{"formula": "Cd3Mg3S2Te4", "sg": "#6", "xc": "PET-OMat-S+D3(BJ) (machine-learned potential)", "unit-cell volume (12 atoms) [Å³]": 361.6}
{"formula": "PbIBr", "sg": "Pnma", "xc": "DFT (PBE)", "unit-cell volume [Å³]": 488.6, "number of formula units Z": 4}
{"formula": "RaNiCl6", "sg": "#166", "xc": "BEEF-vdW", "unit-cell volume (hexagonal axes) [Å³]": 657.0, "number of formula units Z": 3}
{"formula": "Mo4Ir5Ge", "sg": "#26", "xc": "r2SCAN meta-GGA", "unit-cell volume (Z = 8) [Å³]": 1202}
{"formula": "MnSbF8", "sg": "#15", "xc": "r2SCAN+U+rVV10", "unit-cell volume (Z = 4) [Å³]": 512.8, "volume per atom [Å³]": 12.82}
{"formula": "Sn4CdTe5", "sg": "#79", "xc": "PET-OMAD-S (machine-learned potential)", "unit-cell volume [Å³]": 601.6, "number of formula units Z": 2}
{"formula": "MnNi4Al3", "sg": "#166", "xc": "r2SCAN meta-GGA", "unit-cell volume (hexagonal axes) [Å³]": 284.4, "number of atoms in the cell": 24}
{"formula": "LaPb3", "sg": "#166", "xc": "HSE06 hybrid DFT", "unit-cell volume (hexagonal axes, Z = 3) [Å³]": 361.3}
{"formula": "Ti3SnO8", "sg": "#21", "xc": "r2SCAN meta-GGA", "unit-cell volume [Å³]": 290.0, "number of formula units Z": 2}
{"formula": "SnHgS2", "sg": "#166", "xc": "PET-OMAD-S (machine-learned potential)", "unit-cell volume (hexagonal axes, Z = 3) [Å³]": 297.0}
{"formula": "Co6Ni2SiGe3", "sg": "Pm", "xc": "MACE-MPA-0 (machine-learned potential)", "unit-cell volume [Å³]": 136.8, "number of formula units Z": 1}
{"formula": "BaSrZrPdO6", "sg": "F-43m", "xc": "HSE06 hybrid DFT", "unit-cell volume (40 atoms) [Å³]": 528.2}